crystal & space group & functional & AFQMC cohesive energy density [eV/Å³] \\
\hline
Sc$_2$OSe$_2$ & #12 & derived from r2SCAN and from AFQMC on cohesion (with the RPA's size correction) & 0.280 \\